{"compound": "hexagonal ScZrBi2", "space_group": "#187", "method": "r²SCAN+rVV10", "magnetic moment [μB per formula unit]": 0.00}
{"compound": "orthorhombic CsPdTe2", "space_group": "#64", "method": "r²SCAN+rVV10", "magnetic moment [μB/formula unit]": 0.00}
{"compound": "γ-manganese oxyhydroxide", "method": "r²SCAN+U", "total spin moment per formula unit [μB]": 0.00}
{"compound": "hawleyite (cadmium sulphide)", "method": "HSE06+D3", "net moment m per formula unit [μB]": 0.00}